Simulation summary

With ensemble Monte Carlo (on r²SCAN's valleys corrected by HSE06), we obtain for In$_5$AsSe$_6$ (C2, no. 5) (bands: hse06, direction: fastest, kelvin: 300, field: 20, length: 50) an average electron transit velocity for the first 50 nm traveled in a 20 kV/cm field of 1.07 10⁷ cm/s and a longitudinal electron mobility (∥ E, Monte Carlo) of 810 cm2/V·s.